First-principles data

Crystal & Symmetry & Theory & Result \\
\hline
NbO$_{6}$TeTl & Ima2 & r²SCAN & m*$_{DOS}$ (electrons) 1.5 m_0; CB effective density of states at 300 K 4.6e+19 cm^-3; energy separation to the next conduction band 1.20 eV; effective hole mass 3.0 m_0; density-of-states mass m$_{d}$* for holes 5.8 m_0; effective density of states in the valence band at 300 K 3.5e+20 cm^-3 \\
CaNbO$_{6}$Ta & P$\bar{3}$1c & r²SCAN & m*$_{DOS}$ (electrons) 9.1 m_0; CB effective density of states at 300 K 6.9e+20 cm^-3; energy separation to the next conduction band 0.00 eV; effective hole mass 3.6 m_0; density-of-states mass m$_{d}$* for holes 9.5 m_0; effective density of states in the valence band at 300 K 7.4e+20 cm^-3 \\
Ag$_{2}$BaF$_{2}$Se$_{2}$Sr & P4mm & r²SCAN & m*$_{DOS}$ (electrons) 0.33 m_0; CB effective density of states at 300 K 4.7e+18 cm^-3; energy separation to the next conduction band 1.46 eV; effective hole mass 0.96 m_0; density-of-states mass m$_{d}$* for holes 3.0 m_0; effective density of states in the valence band at 300 K 1.3e+20 cm^-3 \\
Cs2ThPu3O12 & C2/m & r²SCAN & m*$_{DOS}$ (electrons) 3.1 m_0; CB effective density of states at 300 K 1.4e+20 cm^-3; energy distance to the next-lowest conduction band with the same spin orientation 0.12 eV; E$_{CBM}$(opposite spin) − E$_{CBM}$ 0.58 eV; effective hole mass 18 m_0; density-of-states mass m$_{d}$* for holes 9.3 m_0 \\
Al$_{2}$Ca$_{3}$O$_{18}$Se$_{6}$ & R$\bar{3}$c & r²SCAN & m*$_{DOS}$ (electrons) 1.7 m_0; CB effective density of states at 300 K 5.7e+19 cm^-3; energy separation to the next conduction band 0.00 eV; effective hole mass 13 m_0; density-of-states mass m$_{d}$* for holes 12 m_0; effective density of states in the valence band at 300 K 1.1e+21 cm^-3 \\
Ca$_{3}$LaNP$_{2}$ & Immm & r²SCAN & m*$_{DOS}$ (electrons) 0.46 m_0; CB effective density of states at 300 K 7.8e+18 cm^-3; energy separation to the next conduction band 0.28 eV; effective hole mass 0.56 m_0; density-of-states mass m$_{d}$* for holes 1.6 m_0; effective density of states in the valence band at 300 K 4.9e+19 cm^-3 \\
As$_{2}$GeRb$_{2}$ & Ibam & r2SCAN+rVV10 & m*$_{DOS}$ (electrons) 3.5 m_0; CB effective density of states at 300 K 1.6e+20 cm^-3; energy separation to the next conduction band 0.00 eV; effective hole mass 1.0 m_0; density-of-states mass m$_{d}$* for holes 1.2 m_0; effective density of states in the valence band at 300 K 3.2e+19 cm^-3 \\
Mg$_{2}$O$_{6}$TaV & R3 & r2SCAN+U & m*$_{DOS}$ (electrons) 16 m_0; CB effective density of states at 300 K 1.6e+21 cm^-3; energy distance to the next-lowest conduction band with the same spin orientation 0.77 eV; effective hole mass 12 m_0; density-of-states mass m$_{d}$* for holes 11 m_0; effective density of states in the valence band at 300 K 8.6e+20 cm^-3 \\